First-principles data

In2Ga2S3Se (space group P3m1), at 3 GPa by HSE06+D3(BJ) → lowest ω_opt(Γ) (< 0 if imaginary) 32.30 cm-1
Zr2Pt2SSe7 (space group P3m1), antimony atom occupying a selenium lattice site (site 3 of 7), 1 out of 21 by r²SCAN+D3(BJ) → substitutional energy 2.64 eV
Ga2Al3AsSb4 (space group Cm), under uniaxial strain of +2% in the [010] direction, other dimensions fixed by HLE17 → conduction-band effective mass 0.05 m0
SrMgAl (space group Imm2) by DFT (r2SCAN) → cell volume per atom 28.7 A^3/atom